Simulation summary

[r²SCAN] amorphous SiO2/HfO2 stack with an oxide layer whose cations are 50% rubidium and 50% yttrium (remark: a learned potential made the glass): threshold shift = -1.33 V, added thickness = 2.72 Å, energy per cation from its crystalline oxide = -0.952 eV
[r²SCAN] amorphous SiO2/largely crystalline HfO2 with an oxide layer of 50% In and 50% Nd (remark: a learned potential made the glass): threshold shift = -0.443 V, added thickness = 2.541 Å, energy per cation from its crystalline oxide = -0.016 eV
[r²SCAN] amorphous SiO2/HfO2 stack with an oxide layer whose cations are 50% beryllium and 50% scandium (remark: a learned potential made the glass): threshold shift = -0.021 V, added thickness = 1.67 Å, energy per cation from its crystalline oxide = 0.336 eV
[r²SCAN] amorphous SiO2/largely crystalline HfO2 with an oxide layer whose cations are 50% Ca and 50% La (remark: a learned potential made the glass): threshold shift = -0.722 V, added thickness = 2.471 Å, energy per cation from its crystalline oxide = -0.635 eV
[r²SCAN] amorphous SiO2/HfO2 with an oxide layer of 75% Li and 25% Mg (remark: a learned potential made the glass): threshold shift = -0.869 V, added thickness = 1.07 Å, energy per cation from its crystalline oxide = -0.481 eV
[r²SCAN] amorphous SiO2/largely crystalline HfO2 with an oxide layer whose cations are 75% Ac and 25% Pm (remark: a learned potential made the glass): threshold shift = -0.536 V, added thickness = 3.201 Å, energy per cation from its crystalline oxide = -0.567 eV
[r²SCAN] a-SiO2/mostly crystalline HfO2 interface with a 50/50 Mg/Sr mixed-oxide layer at 10.9×10¹⁴ cations per cm² (remark: a learned potential made the glass; this method failed its lab check): threshold shift = -1.234 V, added thickness = 3.021 Å, energy per cation from its crystalline oxide = -0.478 eV
[r²SCAN] amorphous SiO2/largely crystalline HfO2 with an oxide layer of 75% Ho and 25% Ba (remark: a learned potential made the glass): threshold shift = -0.553 V, added thickness = 2.645 Å, energy per cation from its crystalline oxide = -0.484 eV
[r²SCAN] amorphous-SiO2/mostly crystalline HfO2 interface with an oxide layer of Ba at a dose of 10.9×10¹⁴ cations per cm² (remark: a learned potential made the glass; this method failed its lab check): threshold shift = -1.905 V, added thickness = 4.693 Å, energy per cation from its crystalline oxide = -1.167 eV